As measured, HgBr2 (Cmc21) has a density of 6.109 g/cm³ (rhombic, 298 K) and a cohesive energy of 1.57 eV per atom (heats of formation). With r2SCAN+rVV10, we obtain for HgBr2 (Cmc21) a ρ of 6.33 g cm⁻³ and an energy of cohesion of 1.78 eV/atom.
Calculations on Li2ZnMo2N4 (R-3m, No. 166) (temperature: 300) with r²SCAN yield a lattice thermal conductivity along the most conductive direction at 300 K (BTE, r2SCAN) of 21.42 W/m·K, an average lattice thermal conductivity κL at 300 K without isotope scattering (Boltzmann transport equation, r2SCAN) of 17.20 W/m·K, a four-phonon scattering rate of heat-carrying phonons normalized to their total rate at 300 K (Boltzmann equation, r2SCAN functional) of 15 %, a phonon mean-free-path at a normalised accumulated thermal conductivity of 0.5 at 300 K (Peierls–Boltzmann equation, r²SCAN) of 17.2 nm, an aa component of the lattice thermal conductivity tensor at 300 K (BTE with r2SCAN force constants) of 21.42 W/m·K and a lattice thermal conductivity along the b axis at 300 K (BTE, r2SCAN) of 21.42 W/m·K.